Compound  Symmetry  Theory  Remark  Net moment [μB/formula unit]
β-Co2P2O7  -  HSE06  other calculations of this phase find no net moment  6.00
AgAuS2  C2/m  optB86b-vdW  -  0.00
AgZn3  P63/mmc  r2SCAN  -  0.00
CsCoHfS3  P21/m  r2SCAN  -  0.00
PrRuGe  P4/nmm  r2SCAN  4f moments left out  0.00
SrAu3Ge  P4/nmm  r2SCAN  -  0.00
CuInTe2  I-42d  HSE06  -  0.00
Sr3InFeO6  R-3c  PBE+U  -  0.00